Computed values

crystal  space group  theory  states at the Fermi level [per eV per atom]
BaCaAg$_2$Bi$_2$  P$\bar{3}$m1  r²SCAN+rVV10  0.016
Ag$_2$SnSe$_3$  Imm2  r²SCAN+rVV10  0.030
Y$_3$IrAl$_3$Ge$_2$  P$\bar{6}$2m  r²SCAN  0.24
NaCa$_5$O$_6$  C2/m  r²SCAN  0.63
MnRh$_2$Pt$_3$  C2/c  r²SCAN  1.05
Sc$_3$Au$_5$  P$\bar{6}$2m  r²SCAN  0.57
V$_5$Ru$_3$  Cmmm  r²SCAN  0.64
TiPd5Pt6  Immm  r²SCAN  1.18
AuSn$_3$Te$_2$  I4/mmm  r²SCAN+rVV10  0.35
YPtB$_4$  I4/mmm  r²SCAN  0.18
RbAu$_3$Tl$_4$  P4/mmm  r²SCAN  0.41
Ho$_5$Rh$_3$  P6$_3$/mcm  r²SCAN  0.67
Y4PdZn3  P4/mmm  r²SCAN  0.74
Sc$_3$Ga$_5$  Pnma  r²SCAN  0.46
Ca$_4$RuAg  C2/c  r²SCAN  0.57
Ba4AgBi  C2/c  r²SCAN  0.70